Calculated properties

r²SCAN predicts that ScHfPd6 (P4/mmm) has a shear modulus of 83.2 GPa, a Young's modulus of 216 GPa, a Poisson ratio of 0.30, a density of 11.4 g/cm³, a hydrostatic bulk modulus of 177 GPa and a universal anisotropy index of 0.34. r²SCAN gives MnAlB (manganese aluminum boride) (Cmcm) a shear modulus of 106 GPa and a Young's modulus of 249 GPa. r²SCAN gives Ca2MgAl2Si3O12 (P-1) a shear modulus of 80.3 GPa, a Young's modulus of 200 GPa, a Poisson ratio of 0.25, a density of 3.36 g/cm³, a hydrostatic bulk modulus of 128 GPa and a universal anisotropy index of 0.27. r²SCAN predicts that Hf3O2 (R-3c) has a shear modulus of 119 GPa and a Young's modulus of 298 GPa. r2SCAN+U+rVV10 predicts that CaCo2O4 (I41/a) has a shear modulus of 52 GPa and a Young's modulus of 139 GPa. r²SCAN predicts that Sr3Si5 (strontium silicide) (Cmcm) has a shear modulus of 33.1 GPa, a Young's modulus of 80.4 GPa, a Poisson ratio of 0.21, a density of 3.42 g/cm³, a hydrostatic bulk modulus of 46.7 GPa and a universal anisotropy index of 0.09. r²SCAN predicts that Ti4ZnGeN2 (P-6m2) has a shear modulus of 103 GPa, a Young's modulus of 257 GPa, a Poisson ratio of 0.24, a density of 5.76 g/cm³, a hydrostatic bulk modulus of 165 GPa and a universal anisotropy index of 0.02. r²SCAN gives Mg8Ru (I4/mmm) a shear modulus of 33 GPa and a Young's modulus of 81 GPa. r²SCAN gives CaC2-type LuC2 (I4/mmm) a shear modulus of 51.5 GPa, a Young's modulus of 137 GPa, a Poisson ratio of 0.33, a density of 8.67 g/cm³, a hydrostatic bulk modulus of 126 GPa and a universal anisotropy index of 14. Experiment gives LuC2 (I4/mmm) a density of 8.728 g/cm³ (X-ray). r²SCAN predicts that MnPd3Pt2 intermetallic (Cmmm) has a shear modulus of 68.2 GPa, a Young's modulus of 183 GPa, a Poisson ratio of 0.34, a density of 14.2 g/cm³, a hydrostatic bulk modulus of 196 GPa and a universal anisotropy index of 0.92. r²SCAN predicts that SrPt(PO4)2 (C2/c) has a shear modulus of 44.8 GPa, a Young's modulus of 114 GPa, a Poisson ratio of 0.27, a density of 5.11 g/cm³, a hydrostatic bulk modulus of 73.6 GPa and a universal anisotropy index of 0.90. r²SCAN gives Hf4CAs2N (P-3m1) a shear modulus of 122 GPa, a Young's modulus of 299 GPa, a Poisson ratio of 0.23, a density of 11.9 g/cm³, a hydrostatic bulk modulus of 184 GPa and a universal anisotropy index of 0.25. r2SCAN+rVV10 gives YInSe2 (yttrium indium selenide) (R-3m) a shear modulus of 25 GPa and a Young's modulus of 63 GPa. r²SCAN gives NbMnNi4 intermetallic (C2/m) a shear modulus of 74.5 GPa, a Young's modulus of 198 GPa, a Poisson ratio of 0.33, a density of 8.75 g/cm³, a hydrostatic bulk modulus of 190 GPa and a universal anisotropy index of 1.8. r²SCAN predicts that SrAu3Al3 intermetallic (Pmmn) has a shear modulus of 34.6 GPa, a Young's modulus of 92.5 GPa, a Poisson ratio of 0.34, a density of 9.15 g/cm³, a hydrostatic bulk modulus of 92.4 GPa and a universal anisotropy index of 0.88. r²SCAN gives Ba6AgAu2N (barium silver gold nitride) (R3) a shear modulus of 7.3 GPa, a Young's modulus of 19.7 GPa, a Poisson ratio of 0.36, a density of 5.60 g/cm³, a hydrostatic bulk modulus of 22.8 GPa and a universal anisotropy index of 1.3. r²SCAN predicts that Rb2PtC2 (P4122) has a shear modulus of 18 GPa and a Young's modulus of 47 GPa. r²SCAN predicts that Ca2Co2As2N (C2/m) has a shear modulus of 41.2 GPa, a Young's modulus of 104 GPa, a Poisson ratio of 0.26, a density of 5.09 g/cm³, a hydrostatic bulk modulus of 70.5 GPa and a universal anisotropy index of 0.94. r2SCAN+U gives SrCo3(P2O7)2 (P21/c) a shear modulus of 49.4 GPa, a Young's modulus of 127 GPa, a Poisson ratio of 0.28, a density of 3.97 g/cm³, a hydrostatic bulk modulus of 96.2 GPa and a universal anisotropy index of 0.23. r²SCAN predicts that NbRhIrZn intermetallic (I-4m2) has a shear modulus of 92.3 GPa, a Young's modulus of 246 GPa, a Poisson ratio of 0.33, a density of 12.8 g/cm³, a hydrostatic bulk modulus of 243 GPa and a universal anisotropy index of 1.0. r²SCAN predicts that MgSb2O4 (P42/mbc) has a shear modulus of 24.3 GPa, a Young's modulus of 64.0 GPa, a Poisson ratio of 0.31, a density of 5.11 g/cm³, a hydrostatic bulk modulus of 56.4 GPa and a universal anisotropy index of 4.4. As measured, it has a density of 5.09 g/cm³. r²SCAN predicts that Sr4Al6O12Se (I-43m) has a shear modulus of 34.6 GPa, a Young's modulus of 91.8 GPa, a Poisson ratio of 0.33, a density of 3.21 g/cm³, a hydrostatic bulk modulus of 88.0 GPa and a universal anisotropy index of 0.34. r²SCAN predicts that HfZrCu2 intermetallic (P4/mmm) has a shear modulus of 44.6 GPa, a Young's modulus of 120 GPa, a Poisson ratio of 0.35, a density of 9.64 g/cm³, a hydrostatic bulk modulus of 129 GPa and a universal anisotropy index of 0.15. r²SCAN predicts that Y3P2Te (P-3m1) has a shear modulus of 55 GPa and a Young's modulus of 135 GPa.